First-principles data

K2SrHgF8 (P2/m); DFT-r2SCAN; magnetic moment: 0.17 μ_B/atom
Y3Fe2Au (P4/mmm), at the lattice parameters of Y3Ru2Au; HSEsol; magnetic moment: 0.88 μ_B/atom
Zn2TiO4 (zinc orthotitanate) (P4_122); DFT-r2SCAN; magnetic moment: 0.00 μ_B/atom
FrWCl6 (C2/c); r2SCAN+U+rVV10; magnetic moment: 0.00 μ_B/atom
Ba2CuTi2F14 (C2/c); DFT-r2SCAN; magnetic moment: 0.05 μ_B/atom
Fe2NbSb (P3m1); r2SCAN+rVV10 (remark: the magnetic order is undecided); magnetic moment: 0.66 μ_B/atom
MoO2 (molybdenum dioxide) (P6_3/mmc); HSE06+D3; magnetic moment: 0.00 μ_B/atom
KFe3Cl12 (R3c); r2SCAN+U+rVV10; magnetic moment: 0.81 μ_B/atom
Zr3Rh3Al (Cmcm); DFT-r2SCAN; magnetic moment: 0.00 μ_B/atom
MnHgCl2 (C2/m); DFT-HSE06; magnetic moment: 0.00 μ_B/atom
Mn7C (R-3); DFT-r2SCAN; magnetic moment: 0.00 μ_B/atom
CdCo3O4 (R3m); HISS (remark: not the ground state); magnetic moment: 1.12 μ_B/atom